KPd2Te3 [No. 166]; r2SCAN+rVV10; unit cell volume (hexagonal axes, 36 atoms): 1051 Å³
TiRuWN3 [No. 174]; MACE-MPA-0 (machine-learned potential); volume of the unit cell: 57.83 Å³; number of atoms in the cell: 6
MgCu2WO6 [No. 146]; DFT (r2SCAN); volume of the unit cell (hexagonal axes, Z = 3): 317.5 Å³
Hf2Ti2SbAs [No. 107]; DFT (r2SCAN); cell volume: 224.2 Å³; number of formula units Z: 2
Ni4InAl3 [No. 123]; DFT (r2SCAN); volume of the unit cell: 100.7 Å³; number of atoms in the cell: 8; volume per atom: 12.58 Å³
Cs2TiCl4Br2 [No. 12]; PET-OMAD-S (machine-learned potential); conventional cell volume: 546.7 Å³; number of atoms in the cell: 18
Rb4HCl2Br [P2/m]; DFT (PBEsol); unit cell volume (Z = 1): 279.0 Å³
GaInO3 [No. 194]; DFT (r2SCAN); cell volume (10 atoms): 115.0 Å³; volume per atom: 11.50 Å³
CsBaAsP6 [No. 1]; r2SCAN+rVV10; cell volume V (Z = 2): 554.4 Å³; volume per atom: 30.80 Å³
SiC [Imm2]; hybrid DFT (HSE06); cell volume (Z = 8): 186.7 Å³
PtVMoS6 [No. 8]; r2SCAN+rVV10; unit-cell volume (18 atoms): 320.3 Å³
W3MoS4Te4 [No. 6]; r2SCAN+D3(BJ); unit cell volume: 260.5 Å³; number of formula units Z: 1
BaPtSnGe2 [No. 107]; DFT (r2SCAN); volume of the unit cell: 235.1 Å³; number of atoms in the cell: 10; volume per atom: 23.51 Å³
YGaN2 [P3m1]; DFT (PBEsol); unit cell volume: 58.95 Å³; number of atoms in the cell: 4
Sc2Hf2Pd9Pt3 [No. 139]; DFT (PBEsol); conventional cell volume: 493.3 Å³; number of atoms in the cell: 32
Ba3H2TeI2 [I4mm]; DFT (r2SCAN); cell volume V (Z = 2): 560.3 Å³
VSn2S3Se3 [No. 156]; PBE+D3(BJ); unit cell volume (Z = 1): 197.5 Å³
α-boron suboxide; SCAN; unit cell volume (hexagonal axes): 305.5 Å³; number of atoms in the cell: 42
Cd3Ga2 [No. 164]; HISS+SOC; conventional cell volume: 113.1 Å³; number of atoms in the cell: 5
NbGaSi [No. 63]; r2SCAN+rVV10; volume of the conventional unit cell: 183.5 Å³; number of formula units Z: 4
tin arsenide [No. 194]; DFT (r2SCAN); volume of the unit cell: 96.76 Å³; number of formula units Z: 2; volume per atom: 24.19 Å³
Mn3ZnO4 [No. 215]; r2SCAN+rVV10 (remark: not the ground state); cell volume V: 103.2 Å³; number of atoms in the cell: 8
KRh2P2 [No. 139]; PET-OMAD-S (machine-learned potential); unit cell volume (10 atoms): 194.1 Å³
SrRuS3 [Pm-3m]; SevenNet-l3i5 (machine-learned potential); cell volume: 108.4 Å³; number of formula units Z: 1; volume per atom: 21.69 Å³
ZrTiTa3Si4 [No. 4]; hybrid DFT (HSE06); volume of the conventional unit cell: 287.4 Å³; number of atoms in the cell: 18; volume per atom: 15.97 Å³
ErAsO4 [I41/amd]; DFT (r2SCAN); volume of the unit cell (24 atoms): 306.0 Å³; volume per atom: 12.75 Å³
Hf3Zr3O2 [No. 150]; MACE-MPA-0 (machine-learned potential); cell volume V: 141.7 Å³; number of atoms in the cell: 8; volume per atom: 17.71 Å³
Zr2TiGeO8 [Cm]; DFT (r2SCAN); cell volume: 316.7 Å³; number of formula units Z: 2; volume per atom: 13.20 Å³
CsBi5S8 [No. 12]; hybrid DFT (HSE06); unit cell volume (Z = 2): 827.4 Å³
Sr3PN [Pm-3m]; DFT (r2SCAN); conventional cell volume (5 atoms): 128.8 Å³
Be2HgZnTe4 [P3m1]; hybrid DFT (HSE06); volume of the conventional unit cell: 216.2 Å³; number of formula units Z: 1
NaMnCrBr6 [No. 146]; r2SCAN+U; cell volume V (hexagonal axes): 731.4 Å³; number of formula units Z: 3